Calculated properties

cubic TiN (100)/tetragonal AcOCl (001)
functional: r2SCAN+rVV10
smallest cross-interface atomic separation: 2.69 angstrom
interfacial dipole shift: 0.108 eV

cubic VIr3 (110)/orthorhombic MgSiN2 (010)
functional: r2SCAN+rVV10
smallest cross-interface atomic separation: 1.79 angstrom
interfacial dipole shift: 0.61 eV

tetragonal NbP (101)/cubic CdS (110)
functional: r2SCAN+rVV10
smallest cross-interface atomic separation: 2.47 angstrom
interfacial dipole shift: -0.25 eV

tetragonal Fe2B (101)/cubic NaBr (100)
functional: r2SCAN+rVV10
smallest cross-interface atomic separation: 2.61 angstrom
interfacial dipole shift: 1.02 eV

cubic RhSi (100)/tetragonal ZnF2 (100)
functional: r2SCAN+rVV10
smallest cross-interface atomic separation: 1.69 angstrom
interfacial dipole shift: -1.31 eV

cubic HoHg (110)/rhombohedral Ca2PI (10-14)
functional: r2SCAN+rVV10
smallest cross-interface atomic separation: 2.76 angstrom
interfacial dipole shift: 1.23 eV

Cmcm NbB(010) on Pnma YScO3(001)
functional: r2SCAN+rVV10
smallest cross-interface atomic separation: 1.99 angstrom
interfacial dipole shift: 1.69 eV

cubic ScAs (100)/orthorhombic YScO3 (001)
functional: r2SCAN+rVV10
smallest cross-interface atomic separation: 2.03 angstrom
interfacial dipole shift: 0.66 eV

tetragonal TaAs (101)/orthorhombic LaYO3 (001)
functional: r2SCAN+rVV10
smallest cross-interface atomic separation: 1.97 angstrom
interfacial dipole shift: 2.31 eV

tetragonal AlInP2 (001) [zincblende (100)]/cubic AlAs (100), coincidence cell 2
functional: r2SCAN+rVV10
min. cross-interface atomic distance: 2.40 angstrom

W (110) (Pm-3n)/cubic Ca3SnO (110)
functional: r2SCAN+rVV10
smallest cross-interface atomic separation: 2.18 angstrom
interfacial dipole shift: 2.72 eV